formula, symmetry, system, theory, longest O–neighbour distance in the first coordination sphere [angstrom], ΔV/V0 [%]
SiO2, Cc, at 6 GPa, r²SCAN, 1.620, -16.99
monoclinic ZrO2, P21/c, at 12 GPa, GGA-PBEsol, 2.196, -7.680